Calculated properties

MnFe$_{3}$S$_{4}$ [#111], on the lattice of MnFe3Se4; PBEsol+DMFT; electronic heat capacity coefficient γ 91.68 mJ/(mol K²)
amorphous 28.2Nb$_{2}$O$_{5}$–48.7TiO$_{2}$–14.1WO$_{3}$–9SiO$_{2}$ (mol%); r²SCAN+rVV10 (remark: a learned potential made the glass); vibrational entropy at 300 K 2.23 k_B per atom; zero-point energy 75.4 meV/atom
a-Ge$_{48}$Se$_{32}$Te$_{20}$; r²SCAN+rVV10 (remark: a learned potential made the glass); vibrational entropy at 300 K 5.08 k_B per atom; zero-point energy 24.3 meV/atom
La$_{2}$AgZn$_{3}$In$_{4}$ [#115]; r2SCAN; energy above hull 29 meV/atom; cohesive energy 2.94 eV/atom; states at Fermi level 0.34 per eV per atom; unenhanced Sommerfeld coefficient 8.0 mJ/(mol K²); density 7.43 g/cm³
La2IrZn3 [Cm]; r2SCAN; energy above hull 28 meV/atom; cohesive energy 3.75 eV/atom; states at Fermi level 0.57 per eV per atom; unenhanced Sommerfeld coefficient 8.10 mJ/(mol K²); density 8.59 g/cm³; formation energy with spin-orbit coupling -0.507 eV/atom
Sc4PdZn3 [P4/mmm]; a learned potential, harmonic, at constant volume, without any electrons' part, on a structure that the potential relaxed and DFT didn't; harmonic heat capacity at 298 K by a learned potential 189.6 J/(mol K)
double perovskite Ba$_{2}$ScNbO$_{6}$; r²SCAN, harmonic; ratio of the lowest phonon gap's upper edge to its lower (1 if there is no gap) by r2SCAN 1.06; zero-point energy by r2SCAN 55.7 meV per atom; vibrational entropy at 298 K by r2SCAN 231 J/(mol K); frequency of the octahedra's tilt (negative if imaginary) by r2SCAN 109 cm⁻¹
PuRuAsH2 [Cmcm]; r2SCAN; energy above hull 0.0 meV/atom; cohesive energy 4.04 eV/atom; states at Fermi level 0.51 per eV per atom; unenhanced Sommerfeld coefficient 6.05 mJ/(mol K²); density 11.28 g/cm³; formation energy with spin-orbit coupling -0.616 eV/atom